Calculations on MnSi35C36 (P3m1) with r²SCAN yield a unit cell volume of 747.4 Å³, a number of formula units Z of 1 and a volume per atom of 10.38 Å³.
With GGA-PBEsol, we obtain for RuIn3 (Pnma) a unit cell volume of 324.3 Å³ and a number of formula units Z of 4.
With GGA-PBEsol, we obtain for ZrNi2Sn (P6_3/mmc) a unit cell volume (8 atoms) of 124.5 Å³ and a volume per atom of 15.57 Å³.
With SevenNet-l3i5 (machine-learned potential), we obtain for Ag2PdSnO4 (I-4m2) a unit cell volume of 216.8 Å³, a number of atoms in the cell of 16 and a volume per atom of 13.55 Å³.
With r2SCAN+U, we obtain for CuZnMnGaO4 (I-4) a unit cell volume of 194.4 Å³ and a number of atoms in the cell of 16.
Calculations on BaAg2As2 (I4/mmm) with GGA-PBE yield a unit cell volume (Z = 2) of 243.1 Å³ and a volume per atom of 24.31 Å³.
Calculations on alpha-PbO2 with PET-OMat-S (machine-learned potential) yield a unit cell volume (Z = 4) of 172.7 Å³.
With MACE-MPA-0 (machine-learned potential), we obtain for TaAl6 (I4/mmm) a unit cell volume of 231.7 Å³, a number of atoms in the cell of 14 and a volume per atom of 16.55 Å³.